* Ba2Mg5In5 (Pmmm): r²SCAN formation energy per atom -0.30 eV atom⁻¹
* K3VO(CO3)(O2)2 (Cm): r²SCAN (remark: signs depend on the cell's orientation) ionic Pockels coefficient r51 -1.71 pm/V, ionic Pockels coefficient r11 -0.96 pm/V, ionic Pockels coefficient r31 -1.00 pm/V, ionic Pockels coefficient r13 -0.71 pm/V, ionic Pockels coefficient r42 -1.12 pm/V, ionic Pockels coefficient r23 -1.08 pm/V